Computed values

The (110) surface of Au2BaInSn (space group P4/nmm) (4.9 Å thick film) was studied in PBEsol, where its WF equals 3.50 eV. AgCoO2 (silver cobalt oxide) (space group P63/mmc) was studied in r2SCAN+U, where its Co-site Vzz equals -0.23 ×10²¹ V/m², its ηQ(Co) equals 0.00, its abs(CQ) for Co equals 2.35 MHz and its highest Co NQR frequency equals 0.503 MHz. Within r2SCAN+rVV10, a 2D sheet of Pd2PtSe3Te3 (space group R3) (2-layer slab) is found to have a cleavage energy of 0.67 J/m2. Within r2SCAN+U, the (001) surface of K2Ni(H2P2O7)2·2H2O (space group P-1) (O-terminated, with H, O and HO beneath, from the bulk band edges) is found to have a surface electron affinity (EA) of 2.44 eV. Within r²SCAN, HfZr3Sn2N2 (space group P3m1) is found to have a DOS(EF) of 0.42 per eV per atom. PtAl(111) [P213]/NbSe2(0001) [P63/mmc] was studied in r2SCAN+rVV10, where its work of interfacial separation equals 1.49 J/m2, its minimum interfacial distance equals 2.57 angstrom and its contact potential across the interface equals -1.03 eV. Ba on the Sn site in Ruddlesden–Popper Ba3O7Sn2 was studied in r2SCAN with HSE06 band edges (remark: further charges may be stable), where its emission bandwidth at 300 K for electron capture by a center of charge -1 equals 0.50 eV. Within r2SCAN+rVV10, Ca2Si(100) [Pnma]/CuBS2(103) [I-42d] is found to have a work of interfacial separation of 1.51 J/m2, a minimum interfacial distance of 2.19 angstrom and a dipole potential step across the interface of -1.67 eV. Within PET-OMat-S (machine-learned potential), CoNiZnZr (space group F222) ((110) plane strained biaxially by -3%) (remark: doubtful: it relaxed to a cell whose proportions differ from the given one's by over 8%) is found to have a strain energy Es of 2.784 meV/atom and a direction-averaged in-plane stress σip (positive for tension) of -0.623 GPa. Within r²SCAN, CuGeIrRh (space group F-43m) is found to have an imaginary part of the interband dielectric function at 3 eV of 10 and an imaginary part of the interband dielectric function at 5 eV of 6.8. Ni2Sn3Y3 (space group Cmcm) was studied in r²SCAN, where its Ni-site Vzz equals 2.14 ×10²¹ V/m², its ηQ(Ni) equals 0.93, its abs(CQ) for Ni equals 8.39 MHz and its highest Ni NQR frequency equals 4.77 MHz. Within r2SCAN-L, AuCoTi6 (space group I4/mmm) is found to have a density of electronic states g(E) within roughly 0.2 eV on either side of the Fermi level of 1.168 states/eV per atom.